Computed values

Ge5S2SeTe2 (space group I4mm, #107); mTASK; orientationally averaged effective hole mass (harmonic average) 0.192 m_0; median optical transition energy 2.060 eV
Ba2Ca3Bi4 (space group P21/c); r2SCAN + spin-orbit coupling (remark: The undoped crystal's own electrons and holes change the coefficient by 10 μV/K or more up to 10¹⁸ per cm³ at 300 K, up to 10¹⁹ at 600 K and up to 10²⁰ at 900 K, and the second set's often at heavier doping and lower temperature too. Those values hang on the gap, and on giving electrons and holes the same relaxation time. r2SCAN usually makes a gap too narrow. HSE06 gives these bands a gap of 0.31 eV); ratio of electrical conductivity to relaxation time along the highest-conductivity axis at 300 K without doping 0.031 ×10¹⁸ per Ω m s; ratio of electrical conductivity to relaxation time along the highest-conductivity axis at 600 K without doping 0.99 ×10¹⁸ per Ω m s; ratio of electrical conductivity to relaxation time along the highest-conductivity axis at 900 K without doping 3.3 ×10¹⁸ per Ω m s; second-largest eigenvalue of the σ/τ tensor at zero doping and 300 K 0.030 ×10¹⁸ per Ω m s; second-largest eigenvalue of the σ/τ tensor at zero doping and 600 K 0.84 ×10¹⁸ per Ω m s; second-largest eigenvalue of the σ/τ tensor at zero doping and 900 K 2.8 ×10¹⁸ per Ω m s